Simulation summary

At the r2SCAN+rVV10 level, orthorhombic La4 N2 Te3 (Pnma) shows a vib. entropy (50 K) of 52.2 J/(mol K), a vib. entropy (100 K) of 136.8 J/(mol K), a vib. entropy (200 K) of 255.6 J/(mol K), a vib. entropy (298 K) of 335.7 J/(mol K), a vib. entropy (600 K) of 485.1 J/(mol K) and a vib. entropy (1000 K) of 598.5 J/(mol K).
According to r²SCAN, tetragonal ordered Mg0.5Hg0.25Zn0.25S (I-42m) has a vib. entropy (50 K) of 8.8 J/(mol K), a vib. entropy (100 K) of 21.6 J/(mol K), a vib. entropy (200 K) of 44.4 J/(mol K), a vib. entropy (298 K) of 61.4 J/(mol K), a vib. entropy (600 K) of 94.4 J/(mol K) and a vib. entropy (1000 K) of 119.4 J/(mol K).
At the r²SCAN level, orthorhombic Ba1 F4 O1 Ti1 (Pbcm) shows a vib. entropy (50 K) of 18.2 J/(mol K), a vib. entropy (100 K) of 55.3 J/(mol K), a vib. entropy (200 K) of 123.9 J/(mol K), a vib. entropy (298 K) of 177.8 J/(mol K), a vib. entropy (600 K) of 287.7 J/(mol K) and a vib. entropy (1000 K) of 373.8 J/(mol K).
At the r2SCAN+rVV10 level, cubic HgTe (mercury(II) telluride) (F-43m) shows a vib. entropy (50 K) of 32.2 J/(mol K), a vib. entropy (100 K) of 58.2 J/(mol K), a vib. entropy (200 K) of 90.0 J/(mol K), a vib. entropy (298 K) of 109.4 J/(mol K), a vib. entropy (600 K) of 144.0 J/(mol K) and a vib. entropy (1000 K) of 169.4 J/(mol K). As measured, it has a standard entropy of 106.69 J/(mol K).
At the r²SCAN level, orthorhombic LiDyO2 (lithium dysprosium oxide) (Pnma) shows a vib. entropy (50 K) of 5.2 J/(mol K), a vib. entropy (100 K) of 19.2 J/(mol K), a vib. entropy (200 K) of 51.2 J/(mol K), a vib. entropy (298 K) of 79.2 J/(mol K), a vib. entropy (600 K) of 140.4 J/(mol K) and a vib. entropy (1000 K) of 189.2 J/(mol K).
At the r²SCAN level, trigonal Ge1 O6 Se1 Sr1 (P312) shows a vib. entropy (50 K) of 9.9 J/(mol K), a vib. entropy (100 K) of 36.0 J/(mol K), a vib. entropy (200 K) of 96.3 J/(mol K), a vib. entropy (298 K) of 152.1 J/(mol K), a vib. entropy (600 K) of 280.8 J/(mol K) and a vib. entropy (1000 K) of 387.9 J/(mol K).
According to r2SCAN+rVV10, tetragonal KMgAs (potassium magnesium arsenide) (P4/nmm) has a vib. entropy (50 K) of 10.5 J/(mol K), a vib. entropy (100 K) of 35.4 J/(mol K), a vib. entropy (200 K) of 75.9 J/(mol K), a vib. entropy (298 K) of 103.2 J/(mol K), a vib. entropy (600 K) of 153.9 J/(mol K) and a vib. entropy (1000 K) of 191.7 J/(mol K).
At the r²SCAN level, Ca2SiS4 (Pnma) shows a vib. entropy (50 K) of 15.4 J/(mol K), a vib. entropy (100 K) of 55.3 J/(mol K), a vib. entropy (200 K) of 131.6 J/(mol K), a vib. entropy (298 K) of 189.0 J/(mol K), a vib. entropy (600 K) of 301.7 J/(mol K) and a vib. entropy (1000 K) of 389.2 J/(mol K).
According to r²SCAN, orthorhombic Ru2Ge3 (ruthenium germanide) (Pbcn) has a vib. entropy (50 K) of 10.5 J/(mol K), a vib. entropy (100 K) of 43.0 J/(mol K), a vib. entropy (200 K) of 105.0 J/(mol K), a vib. entropy (298 K) of 149.0 J/(mol K), a vib. entropy (600 K) of 232.5 J/(mol K) and a vib. entropy (1000 K) of 295.5 J/(mol K).
At the r2SCAN+rVV10 level, rhombohedral TlAcI (thallium actinium iodide) (R-3m) shows a vib. entropy (50 K) of 37.5 J/(mol K), a vib. entropy (100 K) of 78.9 J/(mol K), a vib. entropy (200 K) of 127.8 J/(mol K), a vib. entropy (298 K) of 157.2 J/(mol K), a vib. entropy (600 K) of 209.1 J/(mol K) and a vib. entropy (1000 K) of 247.2 J/(mol K).
According to r2SCAN+rVV10, alpha-beryllium dichloride (BeCl2) has a vib. entropy (50 K) of 10.8 J/(mol K), a vib. entropy (100 K) of 27.9 J/(mol K), a vib. entropy (200 K) of 57.0 J/(mol K), a vib. entropy (298 K) of 79.5 J/(mol K), a vib. entropy (600 K) of 126.3 J/(mol K) and a vib. entropy (1000 K) of 162.9 J/(mol K). Experiment gives it a standard entropy of 82.7 J/(mol K) (orthorhombic, 298 K).
According to r²SCAN, CsIO4 (Pnma) has a vib. entropy (50 K) of 46.8 J/(mol K), a vib. entropy (100 K) of 94.2 J/(mol K), a vib. entropy (200 K) of 159.0 J/(mol K), a vib. entropy (298 K) of 204.0 J/(mol K), a vib. entropy (600 K) of 294.6 J/(mol K) and a vib. entropy (1000 K) of 367.2 J/(mol K). In the lab, CsIO4 (Pnma) shows a standard entropy of 184 J/(mol K) (298 K).
According to r2SCAN+rVV10, trigonal Ag1 In1 P2 Se6 (P-31c) has a vib. entropy (50 K) of 69 J/(mol K), a vib. entropy (100 K) of 161 J/(mol K), a vib. entropy (200 K) of 293 J/(mol K), a vib. entropy (298 K) of 381 J/(mol K), a vib. entropy (600 K) of 548 J/(mol K) and a vib. entropy (1000 K) of 673 J/(mol K).
At the r2SCAN+U level, MgCo2V2O8 (C2/m) shows a vib. entropy (50 K) of 9 J/(mol K), a vib. entropy (100 K) of 44 J/(mol K), a vib. entropy (200 K) of 139 J/(mol K), a vib. entropy (298 K) of 225 J/(mol K), a vib. entropy (600 K) of 415 J/(mol K) and a vib. entropy (1000 K) of 571 J/(mol K).
At the r²SCAN level, body-centered cubic elemental potassium (K) shows a vib. entropy (50 K) of 19.6 J/(mol K), a vib. entropy (100 K) of 35.1 J/(mol K), a vib. entropy (200 K) of 51.9 J/(mol K), a vib. entropy (298 K) of 61.8 J/(mol K), a vib. entropy (600 K) of 79.2 J/(mol K) and a vib. entropy (1000 K) of 91.9 J/(mol K). When it is measured, the standard entropy is 15.2 cal/(mol K) (298 K, heat capacity integration).
At the r²SCAN level, orthorhombic Ag1 Hf2 O8 Te1 (Cmmm) shows a vib. entropy (50 K) of 18 J/(mol K), a vib. entropy (100 K) of 64 J/(mol K), a vib. entropy (200 K) of 160 J/(mol K), a vib. entropy (298 K) of 242 J/(mol K), a vib. entropy (600 K) of 421 J/(mol K) and a vib. entropy (1000 K) of 568 J/(mol K).
According to r²SCAN, tetragonal Br2 Na4 O1 (I4/mmm) has a vib. entropy (50 K) of 37.1 J/(mol K), a vib. entropy (100 K) of 100.1 J/(mol K), a vib. entropy (200 K) of 193.2 J/(mol K), a vib. entropy (298 K) of 255.5 J/(mol K), a vib. entropy (600 K) of 373.1 J/(mol K) and a vib. entropy (1000 K) of 461.3 J/(mol K).
At the r²SCAN level, trigonal Al2 S14 Si1 Y6 (P3) shows a vib. entropy (50 K) of 48 J/(mol K), a vib. entropy (100 K) of 179 J/(mol K), a vib. entropy (200 K) of 437 J/(mol K), a vib. entropy (298 K) of 630 J/(mol K), a vib. entropy (600 K) of 1005 J/(mol K) and a vib. entropy (1000 K) of 1293 J/(mol K).
At the r²SCAN level, trigonal Ba3Sc2MoO9 (barium scandium molybdenum oxide) (P-3m1) shows a vib. entropy (50 K) of 26 J/(mol K), a vib. entropy (100 K) of 96 J/(mol K), a vib. entropy (200 K) of 236 J/(mol K), a vib. entropy (298 K) of 348 J/(mol K), a vib. entropy (600 K) of 580 J/(mol K) and a vib. entropy (1000 K) of 764 J/(mol K).
According to r²SCAN, triclinic C2 Cs1 O6 Pr1 (P-1) has a vib. entropy (50 K) of 29 J/(mol K), a vib. entropy (100 K) of 79 J/(mol K), a vib. entropy (200 K) of 161 J/(mol K), a vib. entropy (298 K) of 222 J/(mol K), a vib. entropy (600 K) of 352 J/(mol K) and a vib. entropy (1000 K) of 465 J/(mol K).
At the r2SCAN+rVV10 level, monoclinic YInBr6 (yttrium indium bromide) (C2) shows a vib. entropy (50 K) of 73.6 J/(mol K), a vib. entropy (100 K) of 164.0 J/(mol K), a vib. entropy (200 K) of 284.8 J/(mol K), a vib. entropy (298 K) of 360.8 J/(mol K), a vib. entropy (600 K) of 498.4 J/(mol K) and a vib. entropy (1000 K) of 599.2 J/(mol K).
At the r2SCAN+rVV10 level, orthorhombic LiCaBi intermetallic (Pnma) shows a vib. entropy (50 K) of 15.6 J/(mol K), a vib. entropy (100 K) of 40.8 J/(mol K), a vib. entropy (200 K) of 79.5 J/(mol K), a vib. entropy (298 K) of 106.2 J/(mol K), a vib. entropy (600 K) of 156.3 J/(mol K) and a vib. entropy (1000 K) of 194.1 J/(mol K).
According to r²SCAN, Ba(OCN)I (Pnma) has a vib. entropy (50 K) of 28.5 J/(mol K), a vib. entropy (100 K) of 69.0 J/(mol K), a vib. entropy (200 K) of 125.0 J/(mol K), a vib. entropy (298 K) of 162.5 J/(mol K), a vib. entropy (600 K) of 235.0 J/(mol K) and a vib. entropy (1000 K) of 292.5 J/(mol K).
According to r2SCAN+U, monoclinic As2 Co1 O7 Sr1 (P21/c) has a vib. entropy (50 K) of 18 J/(mol K), a vib. entropy (100 K) of 64 J/(mol K), a vib. entropy (200 K) of 154 J/(mol K), a vib. entropy (298 K) of 228 J/(mol K), a vib. entropy (600 K) of 388 J/(mol K) and a vib. entropy (1000 K) of 520 J/(mol K).
According to r2SCAN+U+rVV10, hexagonal Rb3Mo2Cl9 (rubidium molybdenum chloride) (P63/mmc) has a vib. entropy (50 K) of 101 J/(mol K), a vib. entropy (100 K) of 235 J/(mol K), a vib. entropy (200 K) of 428 J/(mol K), a vib. entropy (298 K) of 556 J/(mol K), a vib. entropy (600 K) of 792 J/(mol K) and a vib. entropy (1000 K) of 970 J/(mol K).
According to r2SCAN+U, MgCrBO4 (Pnma) has a vib. entropy (50 K) of 1.4 J/(mol K), a vib. entropy (100 K) of 9.8 J/(mol K), a vib. entropy (200 K) of 42.0 J/(mol K), a vib. entropy (298 K) of 78.4 J/(mol K), a vib. entropy (600 K) of 170.8 J/(mol K) and a vib. entropy (1000 K) of 252.0 J/(mol K).
At the r2SCAN+U level, trigonal Ni15Ti4O24 (nickel titanium oxide) (P-3m1) shows a vib. entropy (50 K) of 22 J/(mol K), a vib. entropy (100 K) of 129 J/(mol K), a vib. entropy (200 K) of 447 J/(mol K), a vib. entropy (298 K) of 740 J/(mol K), a vib. entropy (600 K) of 1380 J/(mol K) and a vib. entropy (1000 K) of 1905 J/(mol K).
According to r2SCAN+rVV10, fibrous red P (P-1) has a vib. entropy (50 K) of 2.3 J/(mol K), a vib. entropy (100 K) of 6.4 J/(mol K), a vib. entropy (200 K) of 15.3 J/(mol K), a vib. entropy (298 K) of 22.9 J/(mol K), a vib. entropy (600 K) of 38.6 J/(mol K) and a vib. entropy (1000 K) of 50.9 J/(mol K). Experimentally, P (phase not stated) has a standard entropy of 5.45 cal/(mol K) (form listed as P, not P4).
At the r²SCAN level, hexagonal Mn1 O1 Se6 Y4 (P63mc) shows a vib. entropy (50 K) of 56 J/(mol K), a vib. entropy (100 K) of 163 J/(mol K), a vib. entropy (200 K) of 329 J/(mol K), a vib. entropy (298 K) of 438 J/(mol K), a vib. entropy (600 K) of 641 J/(mol K) and a vib. entropy (1000 K) of 792 J/(mol K).
At the r2SCAN+U level, triclinic La5Mo4O16 (lanthanum molybdenum oxide) (P1) shows a vib. entropy (50 K) of 48 J/(mol K), a vib. entropy (100 K) of 152 J/(mol K), a vib. entropy (200 K) of 370 J/(mol K), a vib. entropy (298 K) of 550 J/(mol K), a vib. entropy (600 K) of 932 J/(mol K) and a vib. entropy (1000 K) of 1240 J/(mol K).
According to r²SCAN, rhombohedral F4 La2 Te1 (R-3m) has a vib. entropy (50 K) of 21.7 J/(mol K), a vib. entropy (100 K) of 70.7 J/(mol K), a vib. entropy (200 K) of 156.1 J/(mol K), a vib. entropy (298 K) of 217.7 J/(mol K), a vib. entropy (600 K) of 333.9 J/(mol K) and a vib. entropy (1000 K) of 421.4 J/(mol K).
At the r²SCAN level, tetragonal Cu1 Gd1 O1 Se1 (P4/nmm) shows a vib. entropy (50 K) of 19.6 J/(mol K), a vib. entropy (100 K) of 53.2 J/(mol K), a vib. entropy (200 K) of 102.8 J/(mol K), a vib. entropy (298 K) of 137.6 J/(mol K), a vib. entropy (600 K) of 203.6 J/(mol K) and a vib. entropy (1000 K) of 253.6 J/(mol K).